First-principles data

Task: estimate the r²SCAN with HSE06 band edges result for the MoIr$_3$–3C-SiC(100) interface (remark: this method failed its lab check).
Answer: n-type Schottky barrier height 0.82 eV and p-type Schottky barrier height 1.40 eV